## SnCdF4 [No. 39]
r²SCAN+rVV10 results
density ρ: 5.91 g cm⁻³
signed distance to the hull of all other phases (positive above): 71 meV per atom
cohesive energy (E_coh): 3.81 eV per atom

## SrPdPtAs2 [I-4m2]
r²SCAN+rVV10 results
mean atomic volume: 19.9 Å3/atom